First-principles data

PBEsol+DMFT gives Ni substituting for Ag in MnAu2Ag (I-4m2) (1 in 9) a maximum dynamically screened moment of a d shell in the paramagnetic state of 3.951 μ_B and a largest instantaneous d-shell magnetic moment of 4.023 μ_B.
PBEsol+DMFT gives MnTiTe4 (P-3m1, #164) a maximum dynamically screened moment of a d shell in the paramagnetic state of 3.112 μ_B and a largest instantaneous d-shell magnetic moment of 3.344 μ_B.
PBEsol+DMFT gives L21 AlCo2Ti(110) (t_film = 8.1 Å) a maximum dynamically screened moment of a d shell in the paramagnetic state of 0.265 μ_B, a largest instantaneous d-shell magnetic moment of 1.607 μ_B and a QP mass enhancement of 1.405.
PBEsol+DMFT predicts that Rh2LiSi (Immm, #71) has a maximum dynamically screened moment of a d shell in the paramagnetic state of 0.032 μ_B, a largest instantaneous d-shell magnetic moment of 1.131 μ_B and a QP mass enhancement of 1.090.